DFT results

- orthorhombic GaLaOS$_{2}$ (space group #29): r2SCAN meta-GGA largest linear electro-optic coefficient 1.18 pm/V, max. electro-optic FOM (n³r) 14.9 pm/V, largest n³r divided by the dielectric constant along the field 1.12 pm/V
- Mg5InSn2 (space group Immm): r2SCAN meta-GGA reflectance at 450 nm 75 %, reflectance at 550 nm 73 %, reflectance at 633 nm 73 %, reflectance at 650 nm 73 %
- tetragonal In$_{11}$La$_{3}$Ni (space group #123): r2SCAN meta-GGA V/N 25.5 A^3/atom
- tetragonal As$_{4}$Ca$_{2}$IrNi$_{3}$ (space group #115): r2SCAN meta-GGA heat of formation -0.70 eV atom⁻¹
- C14H14Fe2O8Se (space group P-1), 57Fe Mössbauer spectrum: r2SCAN+rVV10 mean isomer shift δ (vs. α-Fe) -0.20 mm/s
- CdAsP (space group I212121), temperature: 300: Boltzmann equation in PET-MAD, on a structure that the potential relaxed and DFT didn't κ$_{C}$/(κ$_{P}$ + κ$_{C}$) at room temperature (phonon BTE, ML potential) 2.01 %, relative contribution of four-phonon processes to the scattering of heat-carrying modes at room temperature, from the Boltzmann transport equation with a machine-learned potential 7.5 %, Λ at κ$_{cum}$/κ$_{L}$ = 0.5 (MLP-based phonon BTE, 300 K) 49.1 nm, a-axis lattice thermal conductivity at room temperature (BTE, machine-learned potential) 2.72 W/m·K, κ$_{lat}$ along the b axis at room temperature from the phonon Boltzmann equation with a machine-learned potential 3.17 W/m·K, phonon thermal conductivity along the c axis at room temperature from the BTE with an ML potential 4.85 W/m·K
- orthorhombic B$_{4}$Ru$_{5}$Zn$_{2}$ (space group #55): r2SCAN meta-GGA heat of formation -0.26 eV atom⁻¹
- V4SiTe8 (space group F-43m): PBEsol+DMFT calculated energy gap 0.00 eV
- tetragonal BiGaNi$_{2}$Ti$_{2}$ (space group #122): r2SCAN meta-GGA strongest IR peak position 286 1/cm, highest infrared intensity among the vibrational modes 836 km/mol, IR intensity summed over all modes 2576 km/mol, largest ω$_{LO}$ among the polar modes 307 1/cm
- orthorhombic HfInZn$_{2}$Zr (space group #38): r2SCAN meta-GGA interband contribution to ε$_{2}$ at 0.5 eV 30, interband contribution to ε$_{2}$ at 0.75 eV 29, interband contribution to ε$_{2}$ at 1 eV 29, interband contribution to ε$_{2}$ at 1.25 eV 28, interband contribution to ε$_{2}$ at 1.5 eV 25, interband contribution to ε$_{2}$ at 2 eV 21
- rhombohedral BCa$_{2}$Pt$_{6}$Zn (space group #166): r2SCAN meta-GGA V/N 17.7 A^3/atom
- rhombohedral As$_{5}$Ga$_{3}$In$_{5}$Sb$_{3}$ (space group #160): PET-OMAD-S (machine-learned potential) heat of formation -0.12 eV atom⁻¹